{"compound": "Sc4Te2Se", "space_group": "R-3m", "method": "PBEsol", "volume of the conventional unit cell (hexagonal axes, 21 atoms) [Å³]": 493.7, "volume per atom [Å³]": 23.51}
{"compound": "orthorhombic BaCa2RuO5", "space_group": "Immm", "method": "r2SCAN", "volume of the conventional unit cell [Å³]": 250.0, "number of atoms in the cell": 18}
{"compound": "SiGeO4", "space_group": "Cmmm", "method": "PBE", "volume of the conventional unit cell [Å³]": 107.4, "number of formula units Z": 2}
{"compound": "hexagonal EuAl12O19", "space_group": "P63mc", "method": "r2SCAN", "volume of the conventional unit cell [Å³]": 590.7, "number of atoms in the cell": 64}
{"compound": "trigonal SnSi5", "space_group": "P-3m1", "method": "GFN1-xTB (tight binding)", "volume of the conventional unit cell [Å³]": 280.0, "number of formula units Z": 2, "volume per atom [Å³]": 23.33}
{"compound": "orthorhombic TiAg", "space_group": "Pmma", "method": "TM", "volume of the conventional unit cell (Z = 2) [Å³]": 67.16}
{"compound": "orthorhombic Ni2PtB", "space_group": "Cmcm", "method": "r2SCAN", "volume of the conventional unit cell [Å³]": 167.0, "number of atoms in the cell": 16}
{"compound": "monoclinic Au2SnO4", "space_group": "P2/m", "method": "r²SCAN+rVV10", "volume of the conventional unit cell (Z = 1) [Å³]": 121.8}